Calculated properties

formula & space group & system & theory & remark & result \\
\hline
Au2 K2 S4 Sn1 & P-1 & K vacancy, Wyckoff site 2i, x = 0.03, y = 0.26, z = 0.08 & r2SCAN+rVV10 with HSE06 band edges & further charges may be stable & number of unpaired spins in charge state 0 1; number of unpaired spins in charge state -1 0.00 \\
barium antimonate & P-31m & O vacancy & r2SCAN with HSE06 band edges & - & number of unpaired spins in charge state +2 0.00; number of unpaired spins in charge state +1 1; number of unpaired spins in charge state 0 0.00; number of unpaired spins in charge state -1 1; number of unpaired spins in charge state -2 0.00 \\